Simulation summary

- Ti3ZnAlIn (space group I4/mmm, no. 139): DFT-LDA atomic volume 15.8 Å³/atom
- CuMg3Cl8 (space group C2/m, no. 12): r2SCAN+rVV10 density of states effective mass for electrons 19 m_0, conduction-band effective DOS at room temperature 2.1e+21 per cm³, energy separation to the next conduction band of the same spin 4.27 eV, mh* 4.9 m_0, hole effective mass parallel to the layers 4.3 m_0, valence-band density-of-states effective mass 3.9 m_0
- GaAlPAs (space group Pmm2), -2% biaxial strain in the (001) plane: DFT (PBEsol) wavenumber of the lowest-lying optical phonon at the Brillouin zone centre (negative if imaginary) 88.78 1/cm, mean high-frequency relative permittivity 10.28, long-wavelength refractive index n∞ averaged over polarisation directions 3.207
- cubic perovskite SrTaO3 (space group Pm-3m): r2SCAN meta-GGA DOS(EF) (with SOC) 0.22 per eV per atom
- α-Ba2ZrF8: r2SCAN meta-GGA atomic volume 14.7 Å³/atom
- La2InN (space group Cmcm, no. 63): r2SCAN meta-GGA reflectance (λ = 450 nm) 43 %, reflectance (λ = 550 nm) 54 %, reflectance (λ = 633 nm) 54 %, reflectance (λ = 650 nm) 54 %
- In2GeTe (space group I-42d, no. 122): r2SCAN+rVV10 hole effective mass mh* in the (001) plane 0.34 m_0, hole mass parallel to the c-axis 0.43 m_0
- GdCuOS (space group P4/nmm, no. 129): r2SCAN meta-GGA average net Bader charge per Gd atom 2.07 e, average net Bader charge per Cu atom 0.43 e, average net Bader charge per O atom -1.34 e, average net Bader charge per S atom -1.15 e
- AgMn2Te4 (space group Fd-3m, no. 227): r2SCAN+rVV10 principal component of the electric field gradient at the silver site 0.00 ×10²¹ V/m², principal component of the electric field gradient at the manganese site -0.37 ×10²¹ V/m², electric field gradient asymmetry η at the manganese nucleus 0.00, magnitude of the Mn quadrupole coupling constant 2.92 MHz, maximum manganese nuclear quadrupole resonance (NQR) frequency 0.876 MHz, principal component of the electric field gradient at the tellurium site 2.25 ×10²¹ V/m²
- BaAuSb (space group P63/mmc): r2SCAN+rVV10 C11 120 GPa, C12 47.5 GPa, C13 25.9 GPa, C33 66.2 GPa, C44 27.8 GPa
- YWB4 (space group Pbam, no. 55): HSE06 hybrid DFT calculated band gap 0.42 eV
- TlBeB3O6 (space group Pna21, no. 33): r2SCAN meta-GGA E_above_hull 0.0 meV/atom, E_coh per atom 6.23 eV/atom, theoretical density 4.27 g cm⁻³, E_form (SOC) -2.441 eV/atom
- CaPtGa3 (space group I4mm, no. 107): r2SCAN meta-GGA ρ × λ (worst axis) 14.6 ×10⁻¹⁶ Ω m²
- Y6As3TeSe2 (space group C2/m): r2SCAN+rVV10 interband imaginary permittivity ε″ at 3 eV 6.8, interband imaginary permittivity ε″ at 5 eV 9.1
- AgZn2InSe4 (space group I-42m, no. 121), carriers: electrons: PBEsol, with HSE06's band energies μn from full matrix elements, maximum over axes 1400 cm² V⁻¹ s⁻¹, in-plane (basal) mobility of electrons in a uniaxial crystal 1400 cm² V⁻¹ s⁻¹, electron mobility along [001] (tetragonal) or [0001] (trigonal or hexagonal) 1100 cm² V⁻¹ s⁻¹, weighted electron mobility μ(m*_DOS/me)^(3/2) 53 cm² V⁻¹ s⁻¹, electron momentum relaxation time 95 fs, abs(S) at ne = 10¹⁸ cm⁻³ (same model) 200 μV/K
- ordered Ga0.5Al0.5As (space group P1, no. 1), neutral aluminum-site vacancy (V_{Al}) (site 2 of 3), 24-atom supercell, elemental reference states: vdW-DF-cx (remark: doubtful: it includes the strain energy of another functional's geometry) ΔEf 3.44 eV